First-principles data

With r2SCAN with independent particles and HSE06's gap, at 589 nm, we obtain for Rb3Ba2WReSiO12 (P-1) (gap: HSE06, wavelength: 589, thickness: 500) a n at 589 nm (for ħω < direct Eg) of 1.72 and a birefringence at 589 nm (if below the direct band gap) of 0.018.